ordered In₀.₀₆₂₅Ga₀.₉₃₇₅As (space group P3m1) / r²SCAN / E_form -0.43 eV/atom